DFT results

## bismuth triazide (space group P-1, #2)
r²SCAN+rVV10 results
conventional cell volume: 268.8 Å³
number of atoms in the cell: 20